Compound & Space group & Functional & Remark & Result \\
\hline
monoclinic ReO2 & P21/c & PBE & - & unit-cell volume 131.9 Å³; number of atoms in the cell 12 \\
InBTeF$_4$ & F$\bar{4}$3m, cubic & PBEsol & - & unit-cell volume (Z = 4) 423.0 Å³; volume per atom 15.11 Å³ \\
LiInAl$_4$S$_8$ & F$\bar{4}$3m, cubic & r²SCAN & - & unit-cell volume 1053 Å³; number of atoms in the cell 56; volume per atom 18.80 Å³ \\
Ca$_2$ZnSn$_2$O$_7$ & Cmc2$_1$, orthorhombic & r²SCAN+rVV10 & - & unit-cell volume (48 atoms) 591.8 Å³; volume per atom 12.33 Å³ \\
ZrSiO4 & C2 & MACE-MPA-0 (machine-learned potential) & - & unit-cell volume (24 atoms) 568.0 Å³; volume per atom 23.66 Å³ \\
KLiAgF$_6$ & P$\bar{3}$1c, trigonal & r²SCAN & - & unit-cell volume (Z = 2) 274.8 Å³ \\
β-mercury sulfide & F$\bar{4}$3m, cubic & PBEsol & doubtful & unit-cell volume (8 atoms) 203.8 Å³; volume per atom 25.48 Å³ \\
Ge$_2$HfTiO$_6$ & Fm$\bar{3}$m, cubic & LDA & - & unit-cell volume 481.6 Å³; number of formula units Z 4; volume per atom 12.04 Å³ \\
Cd$_6$S$_2$SeTe$_3$ & Cm, monoclinic & OFR2 & - & unit-cell volume (Z = 2) 716.0 Å³ \\
NbRu$_4$Al$_3$ & Cmmm, orthorhombic & PET-MAD-S 1.6 (machine-learned potential) & - & unit-cell volume 223.3 Å³; number of formula units Z 2 \\
YPtSn & F-43m & HSE06 & - & unit-cell volume (Z = 4) 288.9 Å³; volume per atom 24.08 Å³ \\
ScAu2NiB & P4/mmm & LDA & - & unit-cell volume (5 atoms) 72.36 Å³ \\